## Ca8Au2In (C2/m)
r2SCAN meta-GGA results
In-site V_zz: 1.37 ×10²¹ V/m²
In-site field-gradient asymmetry parameter: 0.15
magnitude of the In quadrupole coupling constant: 25.5 MHz
maximum indium nuclear quadrupole resonance (NQR) frequency: 4.25 MHz

## CsRa2Nb3O10 (P4/mmm)
r2SCAN meta-GGA results
Cs-site V_zz: 1.98 ×10²¹ V/m²
Cs-site field-gradient asymmetry parameter: 0.00
magnitude of the Cs quadrupole coupling constant: 0.164 MHz
maximum cesium nuclear quadrupole resonance (NQR) frequency: 0.035 MHz
Ra-site V_zz: 4.86 ×10²¹ V/m²
Ra-site field-gradient asymmetry parameter: 0.00

## AgScNpSe4 (Imma)
r²SCAN+rVV10 results
Ag-site V_zz: -3.60 ×10²¹ V/m²
Ag-site field-gradient asymmetry parameter: 0.38
Sc-site V_zz: -0.21 ×10²¹ V/m²
Sc-site field-gradient asymmetry parameter: 0.88
magnitude of the Sc quadrupole coupling constant: 1.13 MHz
maximum scandium nuclear quadrupole resonance (NQR) frequency: 0.222 MHz

## Ba4AlNbO8 (P21/c)
r2SCAN meta-GGA results
Al-site V_zz: 1.61 ×10²¹ V/m²
Al-site field-gradient asymmetry parameter: 0.86
magnitude of the Al quadrupole coupling constant: 5.70 MHz
maximum aluminum nuclear quadrupole resonance (NQR) frequency: 1.54 MHz
Nb-site V_zz: 3.36 ×10²¹ V/m²
Nb-site field-gradient asymmetry parameter: 0.64

## RbNa2PdO2 (Pnnm)
r2SCAN meta-GGA results
Rb-site V_zz: 6.88 ×10²¹ V/m²
Rb-site field-gradient asymmetry parameter: 0.25
magnitude of the Rb quadrupole coupling constant: 22.2 MHz
maximum rubidium nuclear quadrupole resonance (NQR) frequency: 11.2 MHz
Na-site V_zz: 2.27 ×10²¹ V/m²
Na-site field-gradient asymmetry parameter: 0.21

## PbHgTi2O6 (C2/c)
r2SCAN meta-GGA results
Pb-site V_zz: 16.1 ×10²¹ V/m²
Pb-site field-gradient asymmetry parameter: 0.79
Ti-site V_zz: -2.10 ×10²¹ V/m²
Ti-site field-gradient asymmetry parameter: 0.45
magnitude of the Ti quadrupole coupling constant: 12.5 MHz
maximum titanium nuclear quadrupole resonance (NQR) frequency: 2.63 MHz

## Cu(O2)F (C2221)
r²SCAN+rVV10 results
Cu-site V_zz: -9.02 ×10²¹ V/m²
Cu-site field-gradient asymmetry parameter: 0.19
magnitude of the Cu quadrupole coupling constant: 48.0 MHz
maximum copper nuclear quadrupole resonance (NQR) frequency: 24.1 MHz
O-site V_zz: 20.6 ×10²¹ V/m²
O-site field-gradient asymmetry parameter: 0.60

## Cs2GaH3P4O14 (P21/c)
r2SCAN meta-GGA results
Cs-site V_zz: -5.00 ×10²¹ V/m²
Cs-site field-gradient asymmetry parameter: 0.32
magnitude of the Cs quadrupole coupling constant: 0.414 MHz
maximum cesium nuclear quadrupole resonance (NQR) frequency: 0.088 MHz
Ga-site V_zz: 1.32 ×10²¹ V/m²
Ga-site field-gradient asymmetry parameter: 0.45

## Y2AuZn3Al4 (P-4m2)
r2SCAN meta-GGA results
Y-site V_zz: 3.29 ×10²¹ V/m²
Y-site field-gradient asymmetry parameter: 0.07

## LiSO3Br (C2/m)
r²SCAN+rVV10 results
Li-site V_zz: 0.095 ×10²¹ V/m²
Li-site field-gradient asymmetry parameter: 0.30
magnitude of the Li quadrupole coupling constant: 0.092 MHz
maximum lithium nuclear quadrupole resonance (NQR) frequency: 0.046 MHz
S-site V_zz: 3.27 ×10²¹ V/m²
S-site field-gradient asymmetry parameter: 0.32

## CaSi7N10 (Pc)
r2SCAN meta-GGA results
Ca-site V_zz: -2.92 ×10²¹ V/m²
Ca-site field-gradient asymmetry parameter: 0.57
magnitude of the Ca quadrupole coupling constant: 2.88 MHz
maximum calcium nuclear quadrupole resonance (NQR) frequency: 0.595 MHz

## Sc4PdInAl2 (R-3m)
r2SCAN meta-GGA results
Pd-site V_zz: 3.18 ×10²¹ V/m²
Pd-site field-gradient asymmetry parameter: 0.00
magnitude of the Pd quadrupole coupling constant: 50.7 MHz
maximum palladium nuclear quadrupole resonance (NQR) frequency: 15.2 MHz
In-site V_zz: -2.28 ×10²¹ V/m²
In-site field-gradient asymmetry parameter: 0.00

## Ba3Sn2VO9 (C2/m)
r²SCAN+U results
Sn-site V_zz: 2.91 ×10²¹ V/m²
Sn-site field-gradient asymmetry parameter: 0.02
V-site V_zz: 4.90 ×10²¹ V/m²
V-site field-gradient asymmetry parameter: 0.03
magnitude of the V quadrupole coupling constant: 6.16 MHz
maximum vanadium nuclear quadrupole resonance (NQR) frequency: 1.32 MHz

## CaPd2As2 (P4/mmm)
r2SCAN meta-GGA results
Ca-site V_zz: -0.75 ×10²¹ V/m²
Ca-site field-gradient asymmetry parameter: 0.00
magnitude of the Ca quadrupole coupling constant: 0.744 MHz
maximum calcium nuclear quadrupole resonance (NQR) frequency: 0.159 MHz
As-site V_zz: 15.9 ×10²¹ V/m²
As-site field-gradient asymmetry parameter: 0.00

## CrNbTe4 (P2/m)
r²SCAN+rVV10 results
Cr-site V_zz: 2.39 ×10²¹ V/m²
Cr-site field-gradient asymmetry parameter: 0.87
magnitude of the Cr quadrupole coupling constant: 8.66 MHz
maximum chromium nuclear quadrupole resonance (NQR) frequency: 4.84 MHz
Nb-site V_zz: -6.60 ×10²¹ V/m²
Nb-site field-gradient asymmetry parameter: 0.34

## MgZrRuRh (P4mm)
r2SCAN meta-GGA results
Rh-site V_zz: -3.95 ×10²¹ V/m²
Rh-site field-gradient asymmetry parameter: 0.00

## Eu2InNbO6 (P21/c)
r2SCAN meta-GGA results
Eu-site V_zz: -10.3 ×10²¹ V/m²
Eu-site field-gradient asymmetry parameter: 0.14
magnitude of the Eu quadrupole coupling constant: 225 MHz
maximum europium nuclear quadrupole resonance (NQR) frequency: 67.3 MHz
In-site V_zz: -1.23 ×10²¹ V/m²
In-site field-gradient asymmetry parameter: 1

## HfTa5C6 (C2/m)
r2SCAN meta-GGA results
Hf-site V_zz: -1.34 ×10²¹ V/m²
Hf-site field-gradient asymmetry parameter: 0.26
magnitude of the Hf quadrupole coupling constant: 109 MHz
maximum hafnium nuclear quadrupole resonance (NQR) frequency: 23.3 MHz

## Rh3PtSn (P-1)
r2SCAN meta-GGA results
Sn-site V_zz: 6.80 ×10²¹ V/m²
Sn-site field-gradient asymmetry parameter: 0.99

## Cr2Co21B6 (Fm-3m)
r2SCAN meta-GGA results
Cr-site V_zz: 0.00 ×10²¹ V/m²
B-site V_zz: 0.40 ×10²¹ V/m²
B-site field-gradient asymmetry parameter: 0.00
magnitude of the B quadrupole coupling constant: 0.397 MHz
maximum boron nuclear quadrupole resonance (NQR) frequency: 0.199 MHz

## Rb2NaRhH6 (P-3m1)
r2SCAN meta-GGA results
Rb-site V_zz: 6.78 ×10²¹ V/m²
Rb-site field-gradient asymmetry parameter: 0.00
magnitude of the Rb quadrupole coupling constant: 21.9 MHz
maximum rubidium nuclear quadrupole resonance (NQR) frequency: 10.9 MHz
Na-site V_zz: -3.52 ×10²¹ V/m²
Na-site field-gradient asymmetry parameter: 0.00

## Fr3LaCl6 (P42/m)
r²SCAN+rVV10 results
La-site V_zz: -3.44 ×10²¹ V/m²
La-site field-gradient asymmetry parameter: 0.24
magnitude of the La quadrupole coupling constant: 17.1 MHz
maximum lanthanum nuclear quadrupole resonance (NQR) frequency: 3.65 MHz

## CaC2O4·3H2O (P-1)
r²SCAN+rVV10 results
Ca-site V_zz: -0.89 ×10²¹ V/m²
Ca-site field-gradient asymmetry parameter: 0.30
magnitude of the Ca quadrupole coupling constant: 0.876 MHz
maximum calcium nuclear quadrupole resonance (NQR) frequency: 0.186 MHz

## SrPdIn2Ge (I4mm)
r2SCAN meta-GGA results
Sr-site V_zz: 4.09 ×10²¹ V/m²
Sr-site field-gradient asymmetry parameter: 0.00
magnitude of the Sr quadrupole coupling constant: 30.1 MHz
maximum strontium nuclear quadrupole resonance (NQR) frequency: 5.02 MHz
Pd-site V_zz: -4.96 ×10²¹ V/m²
Pd-site field-gradient asymmetry parameter: 0.00

## Cs(NH3)NH2 (Pnma)
r2SCAN meta-GGA results
Cs-site V_zz: -5.91 ×10²¹ V/m²
Cs-site field-gradient asymmetry parameter: 0.01
magnitude of the Cs quadrupole coupling constant: 0.490 MHz
maximum cesium nuclear quadrupole resonance (NQR) frequency: 0.105 MHz

## MnIn3Br5 (I4/mcm)
r²SCAN+U+rVV10 results
Mn-site V_zz: -1.76 ×10²¹ V/m²
Mn-site field-gradient asymmetry parameter: 0.00
magnitude of the Mn quadrupole coupling constant: 14.0 MHz
maximum manganese nuclear quadrupole resonance (NQR) frequency: 4.20 MHz

## Ag3NiF6 (P21/c)
r²SCAN+U results
Ni-site V_zz: -3.31 ×10²¹ V/m²
Ni-site field-gradient asymmetry parameter: 0.07
magnitude of the Ni quadrupole coupling constant: 13.0 MHz
maximum nickel nuclear quadrupole resonance (NQR) frequency: 6.48 MHz

## VRh3Zn2 (P4/mmm)
r2SCAN meta-GGA results
V-site V_zz: 2.52 ×10²¹ V/m²
V-site field-gradient asymmetry parameter: 0.73
magnitude of the V quadrupole coupling constant: 3.17 MHz
maximum vanadium nuclear quadrupole resonance (NQR) frequency: 0.641 MHz
Zn-site V_zz: -0.15 ×10²¹ V/m²
Zn-site field-gradient asymmetry parameter: 0.25

## Y3PdCu2 (Cmmm)
r2SCAN meta-GGA results
Pd-site V_zz: -1.75 ×10²¹ V/m²
Pd-site field-gradient asymmetry parameter: 0.99
magnitude of the Pd quadrupole coupling constant: 27.9 MHz
maximum palladium nuclear quadrupole resonance (NQR) frequency: 7.41 MHz
Cu-site V_zz: -0.53 ×10²¹ V/m²
Cu-site field-gradient asymmetry parameter: 0.51

## UNF (P4/nmm)
r2SCAN meta-GGA results
N-site V_zz: 0.148 ×10²¹ V/m²
N-site field-gradient asymmetry parameter: 0.00
magnitude of the N quadrupole coupling constant: 0.073 MHz
maximum nitrogen nuclear quadrupole resonance (NQR) frequency: 0.055 MHz
F-site V_zz: 1.03 ×10²¹ V/m²
F-site field-gradient asymmetry parameter: 0.00

## La2RuIr3Ga4 (P-4m2)
r2SCAN meta-GGA results
Ru-site V_zz: 13.9 ×10²¹ V/m²
Ru-site field-gradient asymmetry parameter: 0.00

## Sr4WN4Cl2 (P21/m)
r2SCAN meta-GGA results
W-site V_zz: -11.9 ×10²¹ V/m²
W-site field-gradient asymmetry parameter: 0.39